{"formula": "Zr4CN", "sg": "Cmmm, No. 65", "case": "-2% isotropic strain within the (010) plane", "xc": "GGA-PBEsol", "DOS within ~0.2 eV of EF [states/eV per atom]": 0.618, "strain energy per atom [meV/atom]": 15.77, "average in-plane stress (σxx + σyy)/2 (tensile > 0) [GPa]": -8.091}
{"formula": "NiPt2Cu3", "sg": "Pmmm", "xc": "OFR2", "DOS within ~0.2 eV of EF [states/eV per atom]": 0.752, "near-EF spin polarization [%]": -37.33, "maximum site-projected spin moment [μB]": 0.730}
{"formula": "Nb3Au", "sg": "Pm-3n, No. 223", "case": "+1% isotropic strain within the (110) plane", "xc": "HSE06", "DOS within ~0.2 eV of EF [states/eV per atom]": 1.250, "strain energy per atom [meV/atom]": 2.384, "average in-plane stress (σxx + σyy)/2 (tensile > 0) [GPa]": 2.488}
{"formula": "Cu3In4", "sg": "Cmmm", "xc": "LDA (VWN)", "DOS within ~0.2 eV of EF [states/eV per atom]": 0.329}